Calculated properties

With DFT (r2SCAN), we obtain for Sc2Pd2Ag (space group C2/c) a hyperbolic bandwidth of 0.00 eV and an average interband ε₂ between 800 and 2500 nm of 36.
Calculations on the Ba-Ag-Au-In compound Ba2Ag3AuIn4 (space group #115) with DFT (r2SCAN) yield a hyperbolic bandwidth of 0.00 eV and an average interband ε₂ between 800 and 2500 nm of 35.
With DFT (r2SCAN), we obtain for the Sc-Rh-Ga compound Sc3Rh4Ga (space group #166) a hyperbolic bandwidth of 0.00 eV and an average interband ε₂ between 800 and 2500 nm of 51.
Calculations on the Ca-La-Pt compound Ca3La3Pt4 (space group #38) with DFT (r2SCAN) yield a hyperbolic bandwidth of 0.00 eV and an average interband ε₂ between 800 and 2500 nm of 36.
With DFT (r2SCAN), we obtain for the Y-Pt-Al compound Y2Pt2Al (space group #71) a hyperbolic bandwidth of 0.00 eV and an average interband ε₂ between 800 and 2500 nm of 31.
Calculations on the Nb-Ru compound NbRu3 (space group #139) with DFT (r2SCAN) yield a hyperbolic bandwidth of 0.00 eV and an average interband ε₂ between 800 and 2500 nm of 71.
Calculations on barium palladium scandium sulfide (BaPdScS3) (space group #63) with DFT (r2SCAN) yield a hyperbolic bandwidth of 0.30 eV and an average interband ε₂ between 800 and 2500 nm of 5.1.
Calculations on LaNi6Zn6 (space group Immm) with DFT (r2SCAN) yield a hyperbolic bandwidth of 0.00 eV and an average interband ε₂ between 800 and 2500 nm of 50.